Simulation summary

| Formula | Space group | System | Method | Remark | Formation energy per atom [eV atom⁻¹] |
|---|---|---|---|---|---|
| half-Heusler hafnium nickel stannide | - | - | LAK | - | -0.53 |
| orthorhombic ScCoGeC | Pmc2₁ | - | LDA | doubtful: it includes the strain energy of another functional's geometry | -0.09 |
| ScW4O12 | C2/m | - | r²SCAN+U | - | -2.35 |
| tetragonal SrCrIrP₂ | I4̄m2 | - | r2SCAN | - | -0.92 |
| rhombohedral Mg₂Sc₃AlO₈ | R3̄m | - | SevenNet-l3i5 (machine-learned potential) | - | -3.17 |
| Sc4GaS2 | Cmcm | - | r2SCAN | - | -1.45 |
| C13H18ClNO2S | P-1 | - | r²SCAN+rVV10 | - | -0.21 |
| tetragonal Ba₂InGa₃Ge₄ | P4̄m2 | - | r2SCAN | - | -0.39 |
| tetragonal NdZr₃Ta₂ | P4/nmm | - | r2SCAN | - | 0.10 |
| Sr2AlNbO6 | Fm-3m | - | LDA | - | -3.43 |
| orthorhombic TiNb₅NiPt | Pmm2 | - | PBEsol | - | -0.30 |
| VWMnCo9 | R3m | - | r2SCAN | - | 0.08 |
| Li3GdSb2 | P-3m1 | - | r2SCAN | - | -0.96 |
| orthorhombic CsNbB₂O₆ | Pmn2₁ | - | rVV10 | - | -2.68 |
| orthorhombic CaSn₂O₅ | Pbam | - | r2SCAN | - | -2.23 |
| trigonal Cu₂C₂N₂SeS | P3m1 | 2 + 2 superlattice | MACE-MPA-0 (machine-learned potential) | - | 0.13 |